We ran r2SCAN meta-GGA on chalcopyrite ZnSnP2 (space group I-42d, #122) and found that its main component V_zz of the EFG tensor at Zn is -0.198 ×10²¹ V/m², its (V_xx − V_yy)/V_zz at the Zn site is 0.00, its unsigned quadrupole coupling constant (QCC) of Zn is 0.583 MHz, its maximum zinc nuclear quadrupole resonance (NQR) frequency is 0.175 MHz, its main component V_zz of the EFG tensor at Sn is 0.28 ×10²¹ V/m² and its (V_xx − V_yy)/V_zz at the Sn site is 0.00.
We ran r2SCAN meta-GGA on Mo3MnB3 (space group Cmcm, #63) and found that its main component V_zz of the EFG tensor at Mn is 1.04 ×10²¹ V/m², its (V_xx − V_yy)/V_zz at the Mn site is 0.27, its unsigned quadrupole coupling constant (QCC) of Mn is 8.31 MHz and its maximum manganese nuclear quadrupole resonance (NQR) frequency is 2.46 MHz.
When Sr2Rh2ZnGa (space group Ibam, #72) is calculated with r2SCAN meta-GGA, the main component V_zz of the EFG tensor at Zn is 1.12 ×10²¹ V/m², the (V_xx − V_yy)/V_zz at the Zn site is 0.11, the unsigned quadrupole coupling constant (QCC) of Zn is 3.32 MHz, the maximum zinc nuclear quadrupole resonance (NQR) frequency is 0.992 MHz, the main component V_zz of the EFG tensor at Ga is -0.69 ×10²¹ V/m² and the (V_xx − V_yy)/V_zz at the Ga site is 0.25.
We ran r²SCAN+rVV10 on Tl2InPaCl8 (space group P2/m, #10) and found that its main component V_zz of the EFG tensor at Tl is 20.9 ×10²¹ V/m², its (V_xx − V_yy)/V_zz at the Tl site is 0.55, its main component V_zz of the EFG tensor at In is -7.11 ×10²¹ V/m², its (V_xx − V_yy)/V_zz at the In site is 0.04, its unsigned quadrupole coupling constant (QCC) of In is 133 MHz and its maximum indium nuclear quadrupole resonance (NQR) frequency is 22.1 MHz.